{"formula": "lanthanum orthochromite(2 1 0) surface", "sg": "Pm-3m, cubic", "case": "outermost layer a half layer of LaO, subsurface CrO2, from the bulk band edges", "xc": "r2SCAN+U", "surface ionisation energy [eV]": 3.52}
{"formula": "orthorhombic distrontium germanide(1 0 1) surface", "case": "outermost layer Sr, subsurface Ge, from the bulk band edges", "xc": "HSE", "surface ionisation energy [eV]": 2.76}